First-principles data

ZrTiSbAs (P-6m2) | DFT (r2SCAN) | formation energy relative to the convex hull: 7 meV per atom | cohesive energy: 4.93 eV/atom | Fermi-level density of states: 0.36 per eV per atom | band-structure Sommerfeld coefficient γ_band: 3.40 mJ/(mol K²) | theoretical density: 6.72 g/cm³ | formation enthalpy with spin-orbit coupling: -0.988 eV/atom
RuPt (P4/mmm), [100]–[001] shear strain: +5.4% | PBEsol+DMFT | γ: 7.820 mJ/(mol K²)
Co2Si3, (0001)-oriented film, thickness ≈ 9 Å, Al substituted for the outermost Si | PBEsol+DMFT | γ: 4.140 mJ/(mol K²)
MgFe6Ge6 (P6/mmm) | DFT (r2SCAN) | isochoric heat capacity CV at T = 50 K: 65 J/(mol K) | isochoric heat capacity CV at T = 100 K: 183 J/(mol K) | isochoric heat capacity CV at T = 200 K: 276 J/(mol K) | isochoric heat capacity CV at T = 298 K: 300 J/(mol K) | isochoric heat capacity CV at T = 600 K: 318 J/(mol K) | isochoric heat capacity CV at T = 1000 K: 322 J/(mol K)